Calculated properties

crystal; space group; functional; Pd quadrupolar coupling magnitude [MHz]; frequency of the uppermost Pd NQR line [MHz]; EFG V_zz (Cu) [×10²¹ V/m²]; quadrupole asymmetry parameter for copper; Cu quadrupolar coupling magnitude [MHz]; frequency of the uppermost Cu NQR line [MHz]
Ca2PdCu2; Immm; r²SCAN; 162; 48.4; 6.61; 0.12; 35.2; 17.6